We ran r2SCAN on Mg₂FePd₉ (P4/mmm, #123) and found that its shear modulus G is 47.8 GPa, its Young modulus is 130 GPa, its Poisson's ratio (μ) is 0.36, its density ρ is 9.85 g cm⁻³, its bulk modulus is 154 GPa and its Ranganathan–Ostoja-Starzewski anisotropy index is 1.6. We ran r2SCAN+rVV10 on NaLaSe2 (I41/amd) and found that its shear modulus G is 25 GPa and its Young modulus is 63 GPa. We ran r2SCAN+rVV10 on PdSeS (P2₁, #4) and found that its shear modulus G is 22 GPa and its Young modulus is 57 GPa. When Mn4Ni2Al3 (I4/mmm) is calculated with r2SCAN, the shear modulus G is 67 GPa and the Young modulus is 161 GPa.